Simulation summary

| Compound | Space group | Case | Functional | Remark | Result |
|---|---|---|---|---|---|
| TaGa | Cmcm, #63 | - | r²SCAN | - | √⟨v_F²⟩ 5.74 10⁵ m/s; a-axis plasma frequency 3.03 eV; b-axis plasma energy ħω_p 3.47 eV; c-axis plasma energy ħω_p 3.59 eV |
| Hf₃Rh₂Pd | Cmmm, #65 | - | r²SCAN | - | reflectivity (450 nm) 28 %; reflectivity (550 nm) 47 %; reflectivity (633 nm) 59 %; reflectivity (650 nm) 60 % |
| Ta2Ag | Fmmm | on the lattice of Ta2Zn | GGA-PBEsol | - | B_0 221 GPa |
| Ba₂RhPd₃Ge₄ | P4̄m2, #115 | - | r²SCAN | - | formation energy per atom -0.67 eV/atom |
| Ta₄N₅ | I4/m, #87 | - | r²SCAN | - | phonon cutoff energy 89 meV |
| GeSiAsP | P3m1 | - | r²SCAN and r²SCAN+rVV10 | - | high-frequency relative permittivity 9.88; ionic contribution to the dielectric constant 0.66; index of refraction (n) 3.14; birefringence 0.545; below-gap reflectance 0.268; electronic polarizability volume 16.0 Å³ per formula unit |
| Co₂Rh₂Pt | C2/m, #12 | - | r²SCAN | - | average QTAIM atomic volume of Co 10.3 Å3; average QTAIM atomic volume of Rh 14.3 Å3; average QTAIM atomic volume of Pt 16.7 Å3 |
| R-3m Bi3Se4(0001) on Fd-3m La2Hf2O7(110) | - | - | r²SCAN+rVV10 with HSE06 band edges | this method failed a lab check: a barrier's change between two metals on one substrate | electron barrier height 3.89 eV; hole barrier height 2.01 eV |
| TlGa₃Al₄I₁₆ | P1, #1 | - | r²SCAN | - | B_0 5 GPa |
| Ti₀.₃Sc₀.₂₅Ta₀.₂₃Al₀.₂₂O₁.₈₈ glass | - | - | r²SCAN with HSE06's shift | a learned potential made the glass | calculated E_Tauc 4.337 eV; n(633 nm) 2.114 |
| TaNb₄CN₄ | I4mm, #107 | - | GGA-PBEsol | doubtful: the average over energy may be far from the value at the Fermi level itself, and can even change the other way | DOS within ~0.4 eV of E_F 0.403 states/eV per atom |
| Be₆NiZn | R3̄m, #166 | - | r²SCAN | - | DOS within ~0.2 eV of E_F 0.185 states/eV per atom |
| Ti₇TaN₈ | Fm3̄m, #225 | - | r²SCAN | In frozen waves, with the same functional and other k-points, the mode nearest to the one at 216 cm⁻¹ lies at 228, so that frequency is doubtful | frequency-pressure slope of the highest phonon mode 3.5 cm-1/GPa; mode Grüneisen parameter of the highest-frequency phonon 1.68; min. Grüneisen γ (modes ≥ 50 cm-1) 1.11; K 301 GPa |
| V₁₂Fe₃Ni | Pmmm, #47 | - | r²SCAN | metallic, and in good metals electrons carry most of the heat | bulk-to-shear modulus ratio 1.80; P-wave velocity V_P 6.64 km s⁻¹; sound velocity v_T (shear mode) 3.75 km s⁻¹; Debye velocity 4.17 km s⁻¹; Debye characteristic temperature 535 K; minimum phonon thermal conductivity 1.5 W/mK |
| Ni₂B(101) [I4/mcm]/BaMg₂As₂(0001) [P3̄m1] | - | - | r²SCAN+rVV10 | this method failed a lab check: work of separation | interface separation energy 2.08 J m-2 |
| Ti₀.₆₁Ta₀.₃₉O₂.₂ glass | - | - | r²SCAN | a learned potential made the glass | dielectric constant κ (static) 25.919 |